Computed values

According to r2SCAN+rVV10, non-crystalline Y2O3-Ta2O5-TiO2-Sc2O3 (36.1 mol% TiO2, 19.7 mol% Ta2O5 and 7.4 mol% Sc2O3, balance Y2O3) (remark: a learned potential made the glass) has a vibrational entropy at 300 K of 2.37 k_B per atom and a zero-point energy of 67.7 meV/atom.
When Cu2HgSnSe4 (I-42m) is measured, the density is 6.514 g/cm³ (tetragonal, calculated from X-ray lattice parameters). According to r2SCAN, stannite Cu2HgSnSe4 [I-42m] has an energy above hull of 0.0 meV/atom, a cohesive energy of 3.04 eV/atom, a states at Fermi level of 0.008 per eV per atom, an unenhanced Sommerfeld coefficient of 0.16 mJ/(mol K²), a density of 6.41 g/cm³ and a formation energy with spin-orbit coupling of -0.335 eV/atom.
At the r2SCAN+rVV10 level, Sb2Se [P-3m1] shows a vibrational entropy (50 K) of 26.1 J/(mol K), a vibrational entropy (100 K) of 61.8 J/(mol K), a vibrational entropy (200 K) of 108.3 J/(mol K), a vibrational entropy (298 K) of 137.1 J/(mol K), a vibrational entropy (600 K) of 188.7 J/(mol K) and a vibrational entropy (1000 K) of 226.8 J/(mol K).
According to r2SCAN, Y2Au2In [P4/mbm] has an energy above hull of 0.0 meV/atom, a cohesive energy of 4.41 eV/atom, a states at Fermi level of 0.63 per eV per atom, an unenhanced Sommerfeld coefficient of 7.45 mJ/(mol K²), a density of 9.74 g/cm³ and a formation energy with spin-orbit coupling of -0.939 eV/atom.
According to r2SCAN, the Mg-Rh-Ir compound Mg8RhIr2 [Immm] has an energy above hull of 40 meV/atom, a cohesive energy of 3.37 eV/atom, a states at Fermi level of 0.38 per eV per atom, an unenhanced Sommerfeld coefficient of 9.9 mJ/(mol K²), a density of 5.88 g/cm³ and a formation energy with spin-orbit coupling of -0.318 eV/atom.
According to r2SCAN, Y2CrAlC (yttrium chromium aluminum carbide) [P4/mmm] has an energy above hull of 61 meV/atom, a cohesive energy of 4.95 eV/atom, a states at Fermi level of 0.34 per eV per atom, an unenhanced Sommerfeld coefficient of 4.00 mJ/(mol K²) and a density of 4.58 g/cm³.
At the r2SCAN level, CaHf2Ir2 [I4/mmm] shows an energy above hull of 9 meV/atom, a cohesive energy of 6.64 eV/atom, a states at Fermi level of 0.66 per eV per atom, an unenhanced Sommerfeld coefficient of 7.80 mJ/(mol K²), a density of 11.83 g/cm³ and a formation energy with spin-orbit coupling of -0.836 eV/atom.
At the PBEsol+DMFT level, TaVN2 [Pmm2] shows an electronic heat capacity coefficient γ of 0.692 mJ/(mol K²).
According to r2SCAN, V2W3Mo4 [P-3m1] has an energy above hull of 0.0 meV/atom, a cohesive energy of 6.30 eV/atom, a states at Fermi level of 0.47 per eV per atom, an unenhanced Sommerfeld coefficient of 9.99 mJ/(mol K²), a density of 12.6 g/cm³ and a formation energy with spin-orbit coupling of -0.095 eV/atom.
At the r2SCAN+rVV10 level, BaCuBiP [P4/nmm] shows an energy above hull of 81 meV/atom, a cohesive energy of 3.76 eV/atom, a states at Fermi level of 0.50 per eV per atom, an unenhanced Sommerfeld coefficient of 4.76 mJ/(mol K²), a density of 6.99 g/cm³ and a formation energy with spin-orbit coupling of -0.650 eV/atom.
At the r2SCAN level, the La-Ni-In compound La4NiIn12 [Im-3m] shows an energy above hull of 1 meV/atom, a cohesive energy of 3.47 eV/atom, a states at Fermi level of 0.26 per eV per atom, an unenhanced Sommerfeld coefficient of 10.4 mJ/(mol K²) and a density of 7.59 g/cm³.
According to r2SCAN, the Ta-Nb-Ni compound TaNbNi [Ima2] has an energy above hull of 3 meV/atom, a cohesive energy of 6.56 eV/atom, a states at Fermi level of 1.02 per eV per atom, an unenhanced Sommerfeld coefficient of 7.23 mJ/(mol K²), a density of 11.86 g/cm³ and a formation energy with spin-orbit coupling of -0.214 eV/atom.
At the r2SCAN, harmonic, at constant volume level, La2SnTe (lanthanum tin telluride) [P4/mmm] shows a harmonic heat capacity at 298 K by r2SCAN of 97.6 J/(mol K).
At the r2SCAN level, Ba2Cu2RhO6 [R-3m] shows an energy above hull of 98 meV/atom, a cohesive energy of 4.70 eV/atom, a states at Fermi level of 0.40 per eV per atom, an unenhanced Sommerfeld coefficient of 10.3 mJ/(mol K²) and a density of 6.41 g/cm³.
At the PBEsol+DMFT level, the Hf-Pd-Sn compound Hf6PdSn [P3] shows an electronic heat capacity coefficient γ of 15.992 mJ/(mol K²).
According to PBEsol+DMFT, the (100) facet of Ni-Ag-Cu compound NiAgCu2 [I4/mmm] (3.7 Å film) has an electronic heat capacity coefficient γ of 9.808 mJ/(mol K²).